First-principles data

Q: What does r²SCAN, harmonic, at constant volume give for Ru₉Be₃O₄ (space group P3m1, no. 156)?
A: The harmonic heat capacity at 298 K by r2SCAN is 301 J/(mol K).

Q: What does DFT (r2SCAN) give for BaAg5In2 (space group Immm)?
A: The energy above hull is 89 meV/atom, the cohesive energy is 2.80 eV/atom, the states at Fermi level is 0.42 per eV per atom, the unenhanced Sommerfeld coefficient is 7.92 mJ/(mol K²) and the density is 7.89 g/cm³.

Q: What does DFT (r2SCAN) give for stoichiometric PdBi₂?
A: The volume change on forming from the elements is -13.1 %, the heat of formation is -57.9 kJ/mol, the energy above competing phases is 0.99 kJ/mol, the Young's modulus is 53.4 GPa, the bulk modulus is 57 GPa and the shear modulus is 20 GPa.

Q: What does DFT (r2SCAN) give for LaSc₂Ag₂ (space group P4/mbm, no. 127)?
A: The energy above hull is 121 meV/atom, the cohesive energy is 3.65 eV/atom, the states at Fermi level is 0.91 per eV per atom, the unenhanced Sommerfeld coefficient is 10.65 mJ/(mol K²) and the density is 6.15 g/cm³.

Task: estimate the r²SCAN+rVV10 result for TaSeBr (space group C2/m).
Answer: energy above hull 18 meV/atom, cohesive energy 5.13 eV/atom, states at Fermi level 0.30 per eV per atom, unenhanced Sommerfeld coefficient 2.13 mJ/(mol K²), density 8.02 g/cm³ and formation energy with spin-orbit coupling -0.946 eV/atom

Q: What does DFT (r2SCAN) give for PtAg₂Au₅ (space group Pbam, no. 55)?
A: The energy above hull is 5 meV/atom, the cohesive energy is 3.62 eV/atom, the states at Fermi level is 0.28 per eV per atom, the unenhanced Sommerfeld coefficient is 5.20 mJ/(mol K²), the density is 16.96 g/cm³ and the formation energy with spin-orbit coupling is -0.047 eV/atom.

Q: What does PBEsol+DMFT give for HfNi₄P₂ (space group P4₂/mnm, no. 136)?
A: The electronic heat capacity coefficient γ is 18.200 mJ/(mol K²).

Q: What does PBEsol+DMFT give for rhodium aluminide (RhAl) (space group P4/mmm, no. 123)?
A: The electronic heat capacity coefficient γ is 1.182 mJ/(mol K²).

Q: What does PBEsol+DMFT give for NiPt (space group R3̄m, no. 166) (+2.25% (101̄0) biaxial strain, out-of-plane dimension fixed)?
A: The electronic heat capacity coefficient γ is 28.10 mJ/(mol K²).
Measurements on unstrained Pt0.5Ni0.5 (alloy, disordered fcc, Fm-3m) find a Sommerfeld coefficient of 12.81 mJ/(mol K²) (polycrystal, disordered, low-temperature specific heat).

Task: estimate the PBEsol+DMFT result for the (311) surface plane of VIr₃ (space group Pm3̄m, no. 221) (3.4 Å thick).
Answer: electronic heat capacity coefficient γ 19.072 mJ/(mol K²)

Q: What does PBEsol+DMFT at 600 K with a fixed double counting give for TiV₅ (space group C2/m, no. 12) (double counting: fixed, bands: pbesol, kelvin: 600)?
A: The magnetic ions' share of the states at the poorer edge of the gap by DMFT, taken as 0 if there is no gap or a wide band sets it is 0.00 % and the electronic heat capacity coefficient by DMFT is 41.10 mJ/(mol K²).

Task: estimate the DFT (r2SCAN) result for alpha-AgVO3 (space group C2/c).
Answer: vibrational entropy (50 K) 22.5 J/(mol K), vibrational entropy (100 K) 52.0 J/(mol K), vibrational entropy (200 K) 99.5 J/(mol K), vibrational entropy (298 K) 135.0 J/(mol K), vibrational entropy (600 K) 209.5 J/(mol K) and vibrational entropy (1000 K) 269.5 J/(mol K)

Q: What does DFT (r2SCAN) give for Co3S4 (space group Fd-3m)?
A: The isochoric heat capacity (50 K) is 15.4 J/(mol K), the isochoric heat capacity (100 K) is 61.6 J/(mol K), the isochoric heat capacity (200 K) is 126.0 J/(mol K), the isochoric heat capacity (298 K) is 149.8 J/(mol K), the isochoric heat capacity (600 K) is 168.0 J/(mol K) and the isochoric heat capacity (1000 K) is 172.2 J/(mol K).

Q: What does PBEsol+DMFT give for RhSn (space group C2/m, no. 12)?
A: The electronic heat capacity coefficient γ is 1.308 mJ/(mol K²).

Task: estimate the DFT (r2SCAN) result for Ca₄TlPb₃ (space group P4/mmm, no. 123).
Answer: energy above hull 16 meV/atom, cohesive energy 2.97 eV/atom, states at Fermi level 0.41 per eV per atom, unenhanced Sommerfeld coefficient 7.76 mJ/(mol K²), density 6.89 g/cm³ and formation energy with spin-orbit coupling -0.652 eV/atom

Task: estimate the DFT (r2SCAN) result for CuInSn (space group F4̄3m, no. 216).
Answer: lowest optical phonon at the zone centre (negative if imaginary) 119.2 cm⁻¹, mean linear thermal expansion coefficient at 300 K 17.88 10⁻⁶/K, mean Grüneisen parameter at 300 K 2.064, heat capacity at constant pressure at 300 K 75.96 J/(mol K) and entropy at 298.15 K 127.74 J/(mol K)

Q: What does a learned potential, quasi-harmonic to first order, at constant pressure, on a structure that the potential relaxed and DFT didn't give for LiErPdSn (space group F4̄3m, no. 216)?
A: The heat capacity at constant pressure at 300 K by a learned potential is 94.8 J/(mol K).

Task: estimate the DFT (r2SCAN) result for MgCo₃Si₇ (space group R3̄c, no. 167).
Answer: energy above hull 112 meV/atom, cohesive energy 4.66 eV/atom, states at Fermi level 0.27 per eV per atom, unenhanced Sommerfeld coefficient 7.0 mJ/(mol K²) and density 4.72 g/cm³

Task: estimate the r²SCAN, harmonic result for HfAs (space group Fm-3m).
Answer: ratio of the lowest phonon gap's upper edge to its lower (1 if there is no gap) by r2SCAN 2.16, zero-point energy by r2SCAN 26.2 meV per atom and vibrational entropy at 298 K by r2SCAN 79.2 J/(mol K)

Q: What does PBEsol+DMFT give for Sc5Co4Ga (space group P4/mmm)?
A: The electronic heat capacity coefficient γ is 24.01 mJ/(mol K²).

Q: What does DFT (PBEsol) give for YVB₄ (space group P6/mmm, no. 191)?
A: The lowest optical phonon at the zone centre (negative if imaginary) is 220.0 cm⁻¹, the mean linear thermal expansion coefficient at 300 K is 5.463 10⁻⁶/K, the thermal expansion coefficient across the c axis at 300 K is 4.486 10⁻⁶/K, the thermal expansion coefficient along the c axis at 300 K is 7.419 10⁻⁶/K, the mean Grüneisen parameter at 300 K is 1.306 and the heat capacity at constant pressure at 300 K is 96.84 J/(mol K).

Task: estimate the DFT (PBEsol) result for cubic sodium sulphide (Na2S).
Answer: mean linear thermal expansion coefficient at 300 K 24.62 10⁻⁶/K, mean Grüneisen parameter at 300 K 1.311, heat capacity at constant pressure at 300 K 72.48 J/(mol K) and entropy at 298.15 K 94.92 J/(mol K)
In the lab, it shows a heat capacity of 82.8 J/(mol K) (298 K) and a standard entropy of 97.1 J/(mol K) (298 K).

Q: What does r²SCAN+rVV10 give for glassy As₂₉In₁₇Se₅₄ (remark: a learned potential made the glass)?
A: The vibrational entropy at 300 K is 5.00 k_B per atom and the zero-point energy is 25.1 meV/atom.

Q: What does DFT (r2SCAN) give for amorphous Ni59Zr34Cu7 (remark: a learned potential made the glass)?
A: The states at Fermi level is 0.70 per eV per atom and the bare Sommerfeld coefficient is 1.9 ×10⁻⁴ k_B/K per atom.